Calculated properties

At the r2SCAN+rVV10 level, C15H8ClFO2 (space group P-1, No. 2) shows a shear modulus of 4.6 GPa, a Young's modulus of 12.3 GPa, a Poisson ratio of 0.35, a density of 1.62 g/cm³, a hydrostatic bulk modulus of 13.1 GPa and a universal anisotropy index of 10. According to r2SCAN+rVV10, CaMnSi (space group P4/nmm, No. 129) has a shear modulus of 46.3 GPa, a Young's modulus of 110 GPa, a Poisson ratio of 0.19, a density of 3.32 g/cm³, a hydrostatic bulk modulus of 59.9 GPa and a universal anisotropy index of 0.31. At the r2SCAN+rVV10 level, ThSnSe3 (space group Cmcm) shows a shear modulus of 27 GPa and a Young's modulus of 70 GPa. According to r2SCAN meta-GGA, CuTlAs (space group P4/nmm, No. 129) has a shear modulus of 9 GPa and a Young's modulus of 24 GPa. According to r2SCAN meta-GGA, V5Al2C3 (space group R-3m) has a shear modulus of 152 GPa and a Young's modulus of 364 GPa. According to r2SCAN+rVV10, Ti2NbSe6 (space group C2/m) has a shear modulus of 18.9 GPa, a Young's modulus of 48.6 GPa, a Poisson ratio of 0.28, a density of 5.40 g/cm³, a hydrostatic bulk modulus of 32.0 GPa and a universal anisotropy index of 8.0. According to r2SCAN meta-GGA, Hf3Ru4In (space group Im-3m, No. 229) has a shear modulus of 102 GPa and a Young's modulus of 263 GPa. According to r2SCAN meta-GGA, Li2CaCeF8 (space group I-4, No. 82) has a shear modulus of 27.5 GPa, a Young's modulus of 73.3 GPa, a Poisson ratio of 0.33, a density of 3.90 g/cm³, a hydrostatic bulk modulus of 73.3 GPa and a universal anisotropy index of 0.96. According to r2SCAN meta-GGA, Ni5Ir (space group Amm2, No. 38) has a shear modulus of 89.5 GPa, a Young's modulus of 238 GPa, a Poisson ratio of 0.33, a density of 11.8 g/cm³, a hydrostatic bulk modulus of 231 GPa and a universal anisotropy index of 0.36. At the r2SCAN meta-GGA level, Mg2IrGe2 (space group C2/m) shows a shear modulus of 34.7 GPa, a Young's modulus of 92.6 GPa, a Poisson ratio of 0.33, a density of 7.16 g/cm³, a hydrostatic bulk modulus of 91.3 GPa and a universal anisotropy index of 0.75. At the r2SCAN+rVV10 level, C27H29NO6S (space group P1, No. 1) shows a shear modulus of 5.0 GPa, a Young's modulus of 13.3 GPa, a Poisson ratio of 0.33, a density of 1.43 g/cm³, a hydrostatic bulk modulus of 12.5 GPa and a universal anisotropy index of 0.93. According to r2SCAN+rVV10, α-K2Hg3Sn2S8 has a shear modulus of 10.8 GPa, a Young's modulus of 27.8 GPa, a Poisson ratio of 0.28, a density of 4.80 g/cm³, a hydrostatic bulk modulus of 20.7 GPa and a universal anisotropy index of 0.27. In experiments on it, the density is 4.816 g/cm³ (α, orthorhombic, X-ray density). According to r2SCAN+rVV10, HfGe2MoTe3O2F16 (space group P1, No. 1) has a shear modulus of 10 GPa and a Young's modulus of 26 GPa. At the r2SCAN meta-GGA level, LaAu3Sc4O12 (space group Im-3, No. 204) shows a shear modulus of 91.1 GPa, a Young's modulus of 235 GPa, a Poisson ratio of 0.29, a density of 7.58 g/cm³, a hydrostatic bulk modulus of 189 GPa and a universal anisotropy index of 0.00. At the r2SCAN meta-GGA level, TiPdSi (space group Pnma, No. 62) shows a shear modulus of 94 GPa and a Young's modulus of 241 GPa. According to r2SCAN meta-GGA, Na2Sn2Ge2O7 (space group P-3) has a shear modulus of 28.9 GPa, a Young's modulus of 73.1 GPa, a Poisson ratio of 0.27, a density of 4.62 g/cm³, a hydrostatic bulk modulus of 50.8 GPa and a universal anisotropy index of 0.98.